Calculated properties

## YH3 (space group P63cm)
DFT-r2SCAN results
Pugh's ductility index (B/G): 1.40
longitudinal speed of sound: 6.30 km/s
shear wave velocity: 3.81 km/s
vm: 4.21 km/s
Debye temperature TD: 591 K
κ_min: 1.7 W/(m K)